First-principles data

Crystal	Space group	Theory	Remark	Result
La2RhCuAu	P21/m	r2SCAN	-	stiffness matrix element C44 15.0 GPa; stiffness matrix element C55 20.6 GPa; stiffness matrix element C66 24.5 GPa; stiffness matrix element C15 4.6 GPa; stiffness matrix element C25 -4.9 GPa; stiffness matrix element C35 -6.4 GPa
Y6PtSe2S3	C2/m	r2SCAN	-	stiffness matrix element C46 -10.0 GPa
Nb4SnB2As	P-6m2	r2SCAN	-	stiffness matrix element C11 287 GPa; stiffness matrix element C12 102 GPa; stiffness matrix element C13 126 GPa; stiffness matrix element C33 308 GPa; stiffness matrix element C44 148 GPa
orthorhombic CdP2	-	r2SCAN	-	stiffness matrix element C44 40.9 GPa; stiffness matrix element C55 31.0 GPa; stiffness matrix element C66 30.9 GPa
MgP2	P43212	r2SCAN	-	stiffness matrix element C11 81.3 GPa; stiffness matrix element C12 48.1 GPa; stiffness matrix element C13 42.9 GPa; stiffness matrix element C33 93.6 GPa; stiffness matrix element C44 24.8 GPa; stiffness matrix element C66 37.3 GPa
FeAsO4	P-1	r²SCAN+U	-	stiffness matrix element C44 47.6 GPa; stiffness matrix element C55 25.2 GPa; stiffness matrix element C66 21.0 GPa; stiffness matrix element C14 7.7 GPa; stiffness matrix element C15 3.2 GPa; stiffness matrix element C16 -13.9 GPa
LaFe4Sn6	I-42m	r2SCAN	-	stiffness matrix element C11 126 GPa; stiffness matrix element C12 39.7 GPa; stiffness matrix element C13 53.6 GPa; stiffness matrix element C33 138 GPa; stiffness matrix element C44 40.0 GPa; stiffness matrix element C66 4.8 GPa
La4Ru2Pd	Fdd2	r2SCAN	-	stiffness matrix element C11 68.5 GPa; stiffness matrix element C12 43.5 GPa; stiffness matrix element C13 32.1 GPa; stiffness matrix element C22 65.3 GPa; stiffness matrix element C23 33.5 GPa; stiffness matrix element C33 91.7 GPa
Y2Ni3Ge2	C2/m	r2SCAN	-	stiffness matrix element C11 202 GPa; stiffness matrix element C12 96.5 GPa; stiffness matrix element C13 50.1 GPa; stiffness matrix element C22 176 GPa; stiffness matrix element C23 100 GPa; stiffness matrix element C33 190 GPa
Tb2RuGe2	C2/m	r2SCAN	-	stiffness matrix element C11 162 GPa; stiffness matrix element C12 74.6 GPa; stiffness matrix element C13 54.0 GPa; stiffness matrix element C22 180 GPa; stiffness matrix element C23 71.1 GPa; stiffness matrix element C33 192 GPa
BaPd8P4	I4/m	r2SCAN	-	stiffness matrix element C16 0.8 GPa
La4SnBiO	Cmcm	r²SCAN+rVV10	-	stiffness matrix element C11 110 GPa; stiffness matrix element C12 37.8 GPa; stiffness matrix element C13 23.5 GPa; stiffness matrix element C22 112 GPa; stiffness matrix element C23 35.4 GPa; stiffness matrix element C33 118 GPa
NbFeCoGa	F-43m	r2SCAN	-	stiffness matrix element C11 277 GPa; stiffness matrix element C12 126 GPa; stiffness matrix element C44 121 GPa
Tl6UO6	R-3	r2SCAN	-	stiffness matrix element C11 47.0 GPa; stiffness matrix element C12 18.5 GPa; stiffness matrix element C13 17.4 GPa; stiffness matrix element C33 43.3 GPa; stiffness matrix element C44 10.7 GPa; stiffness matrix element C14 -0.9 GPa
Ca3Cu4	Cmcm	r2SCAN	-	stiffness matrix element C44 20.7 GPa; stiffness matrix element C55 31.4 GPa; stiffness matrix element C66 21.3 GPa
HgZrF6	Fm-3m	r2SCAN	-	stiffness matrix element C11 134 GPa; stiffness matrix element C12 39.6 GPa; stiffness matrix element C44 4.4 GPa
Zr2Rh2In	P4/mbm	r2SCAN	-	stiffness matrix element C11 211 GPa; stiffness matrix element C12 122 GPa; stiffness matrix element C13 126 GPa; stiffness matrix element C33 208 GPa; stiffness matrix element C44 62.0 GPa; stiffness matrix element C66 60.2 GPa
YScO2S	P21/m	r2SCAN	-	stiffness matrix element C46 -12.1 GPa
LaAgSeS	R-3m	r²SCAN+rVV10	elastically unstable	stiffness matrix element C11 92.4 GPa; stiffness matrix element C12 54.3 GPa; stiffness matrix element C13 46.8 GPa; stiffness matrix element C33 82.9 GPa; stiffness matrix element C44 -6.3 GPa; stiffness matrix element C14 -1.6 GPa
Ca3Zn8Al3	Immm	r2SCAN	-	stiffness matrix element C44 40.0 GPa; stiffness matrix element C55 40.6 GPa; stiffness matrix element C66 52.8 GPa
Sc6CN2S3	C2/m	r2SCAN	-	stiffness matrix element C46 11.4 GPa
Cu2CoMn3(PO4)6	P1	r²SCAN+U	-	stiffness matrix element C45 1.4 GPa; stiffness matrix element C46 3.5 GPa; stiffness matrix element C56 6.9 GPa
Ba2YInSe5	Cmc21	r²SCAN+rVV10 and r²SCAN	-	stiffness matrix element C44 20.2 GPa; stiffness matrix element C55 33.8 GPa; stiffness matrix element C66 25.7 GPa
Ag2Au8In	C2/m	r2SCAN	-	stiffness matrix element C11 165 GPa; stiffness matrix element C12 93.0 GPa; stiffness matrix element C13 109 GPa; stiffness matrix element C22 166 GPa; stiffness matrix element C23 107 GPa; stiffness matrix element C33 160 GPa
Cs3PSe4	Pnma	r²SCAN+rVV10	-	stiffness matrix element C11 25.1 GPa; stiffness matrix element C12 12.4 GPa; stiffness matrix element C13 12.3 GPa; stiffness matrix element C22 24.1 GPa; stiffness matrix element C23 12.2 GPa; stiffness matrix element C33 28.1 GPa
In12Ga3Sn	Pmmm	r2SCAN	-	stiffness matrix element C44 -0.3 GPa; stiffness matrix element C55 16.0 GPa; stiffness matrix element C66 1.8 GPa
NbW8	I4/mmm	r2SCAN	-	stiffness matrix element C11 525 GPa; stiffness matrix element C12 190 GPa; stiffness matrix element C13 191 GPa; stiffness matrix element C33 525 GPa; stiffness matrix element C44 135 GPa; stiffness matrix element C66 134 GPa
LuPtSi	Pnma	r2SCAN	-	stiffness matrix element C44 94.9 GPa; stiffness matrix element C55 77.3 GPa; stiffness matrix element C66 54.2 GPa
Ca2GeP2	Cmc21	r2SCAN	elastically unstable	stiffness matrix element C11 117 GPa; stiffness matrix element C12 38.1 GPa; stiffness matrix element C13 22.2 GPa; stiffness matrix element C22 101 GPa; stiffness matrix element C23 30.8 GPa; stiffness matrix element C33 99.7 GPa
Ag2O3	Fdd2	r2SCAN	-	stiffness matrix element C44 53.9 GPa; stiffness matrix element C55 26.0 GPa; stiffness matrix element C66 58.1 GPa
CaZnO2	Pna21	r2SCAN	-	stiffness matrix element C44 45.3 GPa; stiffness matrix element C55 37.5 GPa; stiffness matrix element C66 25.7 GPa
Y3Au3Sb4	I-43d	r2SCAN	-	stiffness matrix element C11 142 GPa; stiffness matrix element C12 58.8 GPa; stiffness matrix element C44 43.4 GPa